First-principles data

Calculations on Ga2TeSe2 (Cc) with r2SCAN meta-GGA yield a volume of the conventional unit cell (Z = 4) of 545.8 Å³.
Calculations on BaHgKSb (P42/mmc) with r2SCAN meta-GGA yield a conventional cell volume (Z = 2) of 288.8 Å³ and a volume per atom of 36.09 Å³.
Calculations on AmNa8O18Si6 (R-3m) with r2SCAN meta-GGA yield a volume of the unit cell (hexagonal axes) of 1248 Å³ and a number of atoms in the cell of 99.
Calculations on Ag7Ga5Ti4 (P4/mmm) with r²SCAN+rVV10 yield a unit-cell volume of 256.0 Å³ and a number of formula units Z of 1.
With rVV10, we obtain for S5V2 (P21/m) a volume of the unit cell (14 atoms) of 292.5 Å³.
Calculations on CuS (P42/mmc) with r²SCAN+D4 yield a unit cell volume (4 atoms) of 70.36 Å³.
With HSE06 hybrid DFT, we obtain for InB4P3As2 (I-4m2) a unit cell volume of 309.9 Å³, a number of formula units Z of 2 and a volume per atom of 15.50 Å³.
With r2SCAN meta-GGA, we obtain for AlCuLaNi (R3m) a volume of the conventional unit cell (hexagonal axes) of 230.3 Å³ and a number of atoms in the cell of 12.
Calculations on Hf3SnS7Se (P3m1) with DFT-LDA yield a unit-cell volume (12 atoms) of 255.2 Å³.
With r2SCAN meta-GGA, we obtain for BaPtPdIn2 (P4/nmm) a conventional cell volume (Z = 2) of 245.7 Å³.
With optB88-vdW, we obtain for alpha-OSn a volume of the conventional unit cell (Z = 2) of 76.81 Å³.
Calculations on ordered WS0.5Se1.5 (Cm) with GFN1-xTB (tight binding) yield a conventional cell volume of 439.9 Å³ and a number of atoms in the cell of 24.
With HSE06 hybrid DFT, we obtain for double perovskite CoNbO6Sr2 (Fm-3m) a unit cell volume (Z = 4) of 464.8 Å³ and a volume per atom of 11.62 Å³.
Calculations on AsLaSeSr (P2/m) with r2SCAN meta-GGA yield a unit cell volume of 243.7 Å³ and a number of formula units Z of 2.
With HSE06 hybrid DFT, we obtain for Bi2CaO4 (C2/c) a volume of the conventional unit cell (Z = 16) of 2044 Å³.
Calculations on Pb4Se3SrTe2 (Cm) with HSE06 hybrid DFT yield a unit-cell volume (20 atoms) of 640.0 Å³.